Computed values

- RhIrBaB₂ (I4̄m2), (100) facet, 3.9 Å thick: PBEsol+DMFT highest long-lived on-site d-electron moment in the paramagnetic (PM) phase 0.018 μB, largest instantaneous d-shell magnetic moment 1.157 μB, ratio of the quasiparticle effective mass to the band mass 1.021
- Sn₃PdP₄ (Fmm2): PBEsol+DMFT highest long-lived on-site d-electron moment in the paramagnetic (PM) phase 0.000 μB, largest instantaneous d-shell magnetic moment 0.713 μB, ratio of the quasiparticle effective mass to the band mass 1.012
- CoPbNaH₆ (Cm): PBEsol+DMFT highest long-lived on-site d-electron moment in the paramagnetic (PM) phase 0.000 μB, largest instantaneous d-shell magnetic moment 1.233 μB
- Mg2RhAl3 (R-3m): PBEsol+DMFT highest long-lived on-site d-electron moment in the paramagnetic (PM) phase 0.036 μB, largest instantaneous d-shell magnetic moment 1.049 μB
- Mo7CrN8 (P3m1), F substituting for N (site 4 of 4), 12.5% F: PBEsol+DMFT highest long-lived on-site d-electron moment in the paramagnetic (PM) phase 0.529 μB, largest instantaneous d-shell magnetic moment 1.953 μB
- VWO₄ (Pmn2₁), (010) facet, 9.4 Å thick: PBEsol+DMFT highest long-lived on-site d-electron moment in the paramagnetic (PM) phase 2.706 μB, largest instantaneous d-shell magnetic moment 2.886 μB
- In₁₂Mn (Im3̄), at 2 GPa: PBEsol+DMFT highest long-lived on-site d-electron moment in the paramagnetic (PM) phase 3.574 μB, largest instantaneous d-shell magnetic moment 3.708 μB
- RhSrGe₃ (I4mm): PBEsol+DMFT highest long-lived on-site d-electron moment in the paramagnetic (PM) phase 0.035 μB, largest instantaneous d-shell magnetic moment 1.136 μB, ratio of the quasiparticle effective mass to the band mass 1.026
- CuV₃Ta₂ (R3̄m): PBEsol+DMFT highest long-lived on-site d-electron moment in the paramagnetic (PM) phase 0.277 μB, largest instantaneous d-shell magnetic moment 1.890 μB, ratio of the quasiparticle effective mass to the band mass 1.191
- Ni₂IrSi₄ (R3̄m): PBEsol+DMFT highest long-lived on-site d-electron moment in the paramagnetic (PM) phase 0.000 μB, largest instantaneous d-shell magnetic moment 0.974 μB, ratio of the quasiparticle effective mass to the band mass 1.051
- IrPdGe (P4/nmm): PBEsol+DMFT highest long-lived on-site d-electron moment in the paramagnetic (PM) phase 0.032 μB, largest instantaneous d-shell magnetic moment 0.723 μB, ratio of the quasiparticle effective mass to the band mass 1.016
- MoO₂Cl₂ (molybdenum dioxydichloride) (Cc), neutral Mo self-interstitial (Moᵢ), simulation box of 30 atoms: PBEsol+DMFT highest long-lived on-site d-electron moment in the paramagnetic (PM) phase 2.788 μB, largest instantaneous d-shell magnetic moment 2.998 μB
- MnFe3Pt3Ni (Pmm2): PBEsol+DMFT highest long-lived on-site d-electron moment in the paramagnetic (PM) phase 3.563 μB, largest instantaneous d-shell magnetic moment 3.729 μB
- CsRh2As2 (I4/mmm), (101) surface, 7.7 Å film: PBEsol+DMFT highest long-lived on-site d-electron moment in the paramagnetic (PM) phase 0.123 μB, largest instantaneous d-shell magnetic moment 1.225 μB, ratio of the quasiparticle effective mass to the band mass 1.102
- Pd₃FeMn₄ (Pmmm), in the Mn₄FeNi₃ lattice: PBEsol+DMFT highest long-lived on-site d-electron moment in the paramagnetic (PM) phase 3.615 μB, largest instantaneous d-shell magnetic moment 3.745 μB
- V₂PdS₆ (C2/m): PBEsol+DMFT highest long-lived on-site d-electron moment in the paramagnetic (PM) phase 0.506 μB, largest instantaneous d-shell magnetic moment 1.839 μB, ratio of the quasiparticle effective mass to the band mass 1.459
- Ni₄Pt₇ (P1̄), (100) facet, 4.5 Å thick: PBEsol+DMFT highest long-lived on-site d-electron moment in the paramagnetic (PM) phase 0.678 μB, largest instantaneous d-shell magnetic moment 1.071 μB, ratio of the quasiparticle effective mass to the band mass 1.886
- ZrTiGe (P4/nmm): PBEsol+DMFT highest long-lived on-site d-electron moment in the paramagnetic (PM) phase 0.316 μB, largest instantaneous d-shell magnetic moment 1.661 μB, ratio of the quasiparticle effective mass to the band mass 1.258
- Ni₉ScY₂ (R3̄m), at 6 GPa: PBEsol+DMFT highest long-lived on-site d-electron moment in the paramagnetic (PM) phase 0.120 μB, largest instantaneous d-shell magnetic moment 1.013 μB, ratio of the quasiparticle effective mass to the band mass 1.500
- Ga₂CoRh₄Mg (P4/mmm), applied [001]–[110] shear of +1.2%: PBEsol+DMFT highest long-lived on-site d-electron moment in the paramagnetic (PM) phase 1.962 μB, largest instantaneous d-shell magnetic moment 2.083 μB
- ScTiSi (P4/nmm): PBEsol+DMFT highest long-lived on-site d-electron moment in the paramagnetic (PM) phase 0.264 μB, largest instantaneous d-shell magnetic moment 1.657 μB, ratio of the quasiparticle effective mass to the band mass 1.198
- VTa₂O₆ (P4₂/mnm), Sb dopant on a vanadium site (Sb_V), on 1 of 4 sublattice sites: PBEsol+DMFT (remark: not the ground state) highest long-lived on-site d-electron moment in the paramagnetic (PM) phase 2.893 μB, largest instantaneous d-shell magnetic moment 2.991 μB
- Au₃Ni (P4/mmm): PBEsol+DMFT highest long-lived on-site d-electron moment in the paramagnetic (PM) phase 0.367 μB, largest instantaneous d-shell magnetic moment 1.002 μB, ratio of the quasiparticle effective mass to the band mass 1.991
- NbTa₃N₄O₄ (P1): PBEsol+DMFT highest long-lived on-site d-electron moment in the paramagnetic (PM) phase 0.053 μB, largest instantaneous d-shell magnetic moment 1.421 μB